SrRuIrB2 (I-4m2) was studied in r²SCAN, where its energy above hull equals 18 meV/atom, its cohesive energy equals 6.07 eV/atom, its states at Fermi level equals 0.30 per eV per atom, its unenhanced Sommerfeld coefficient equals 3.60 mJ/(mol K²), its density equals 8.01 g/cm³ and its formation energy with spin-orbit coupling equals -0.541 eV/atom. C1 Ge2 Sc2 Y2 (I4/mmm) was studied in r²SCAN, where its energy above hull equals 0.0 meV/atom, its cohesive energy equals 5.53 eV/atom, its states at Fermi level equals 0.06 per eV per atom, its unenhanced Sommerfeld coefficient equals 0.91 mJ/(mol K²) and its density equals 4.86 g/cm³. Ca5 Cu2 Mg1 (Immm) was studied in r²SCAN, where its energy above hull equals 112 meV/atom, its cohesive energy equals 2.47 eV/atom, its states at Fermi level equals 0.65 per eV per atom, its unenhanced Sommerfeld coefficient equals 12.16 mJ/(mol K²) and its density equals 2.35 g/cm³. Within PBEsol+DMFT, Nb1 Ni5 Pd3 (Imm2) is found to have an electronic heat capacity coefficient γ of 43.902 mJ/(mol K²). Within PBEsol+DMFT, B2 C1 Co2 Y1 (I4/mmm) is found to have an electronic heat capacity coefficient γ of 14.166 mJ/(mol K²). Within r²SCAN, C2 In1 Sb1 Zr4 (P$\bar{6}$m2) is found to have an energy above hull of 28 meV/atom, a cohesive energy of 6.23 eV/atom, a states at Fermi level of 0.34 per eV per atom, an unenhanced Sommerfeld coefficient of 6.48 mJ/(mol K²), a density of 7.13 g/cm³ and a formation energy with spin-orbit coupling of -0.864 eV/atom. Within r²SCAN, Ba2 Ga1 Zn7 (P$\bar{4}$m2) is found to have an energy above hull of 73 meV/atom, a cohesive energy of 1.96 eV/atom, a states at Fermi level of 0.66 per eV per atom, an unenhanced Sommerfeld coefficient of 15.6 mJ/(mol K²) and a density of 6.06 g/cm³. Within r²SCAN, Ac1 Ag2 F6 (C2/m) is found to have an energy above hull of 66 meV/atom, a cohesive energy of 4.29 eV/atom, a states at Fermi level of 0.32 per eV per atom, an unenhanced Sommerfeld coefficient of 6.84 mJ/(mol K²), a density of 6.56 g/cm³ and a formation energy with spin-orbit coupling of -2.670 eV/atom.